According to HSE06, C$_{30}$H$_{44}$S$_4$ in P$\bar{1}$, no. 2 has a computed E$_g$^dir of 3.61 eV and a computed band gap including spin-orbit coupling of 3.54 eV.

At the r²SCAN level, CoPt9Zn2 in P4/mmm shows a mean Bader charge on cobalt atoms of 0.79 e, a mean Bader charge on platinum atoms of -0.27 e and a mean Bader charge on zinc atoms of 0.81 e.

At the r²SCAN level, Ti2Ta3W2 in C2/m shows a σ$_{abs}$/V for a small spherical nanoparticle in water at λ = 400–700 nm of 14 μm²/μm³ and a σ$_{abs}$/V for a small spherical nanoparticle in water at λ = 700–1350 nm of 4.7 μm²/μm³.

At the r2SCAN+rVV10 level, BiAuO3 in Pnma shows a b-axis hole effective mass of 2.8 m₀, a m$_h$* along c of 3.1 m₀ and a hole effective mass along a of 4.5 m₀.